{"compound": "AlCu2InS3Se", "space_group": "No. 1", "method": "HISS", "mean atomic volume [Å^3/atom]": 20.6}
{"compound": "ZrTe2", "space_group": "R-3m", "method": "r2SCAN+rVV10", "unscreened free-electron (Drude) plasma energy [eV]": 1.84, "minimum Drude plasma frequency over polarization directions [eV]": 0.78, "energy of the lowest plasmon mode [eV]": 0.48, "photon-energy span of the clear window above the plasmon [eV]": 0.24, "plasmonic quality factor −ε_1/ε_2 at 633 nm": 0.15, "solar absorptance α_s (opaque) [%]": 59}
{"compound": "NiPtScZn", "space_group": "No. 119", "method": "HSE06", "calculated energy gap [eV]": 0.00}
{"compound": "Ca3Ni8Sn", "space_group": "No. 160", "method": "r2SCAN", "magnetisation μ_0M [T]": 0.080, "spin polarisation P(E_F) [%]": -17}